DFT results

Calculations on SnSc₂ZnO₆ (R3, #146) with SevenNet-l3i5 (machine-learned potential) yield a volume of the unit cell (hexagonal axes) of 360.1 Å³ and a number of atoms in the cell of 30.
With PET-OMat-S (machine-learned potential), we obtain for Nb2TaMo2W4 (C2/m) a volume of the unit cell (Z = 2) of 300.3 Å³ and a volume per atom of 16.68 Å³.
With SOGGA, we obtain for TaMoRuCo5 (Amm2) a volume of the unit cell (Z = 2) of 187.4 Å³ and a volume per atom of 11.71 Å³.
With r2SCAN+rVV10, we obtain for Cr₂GeTe₃ (P3̄1m, #162) a volume of the unit cell of 309.8 Å³ and a number of formula units Z of 2.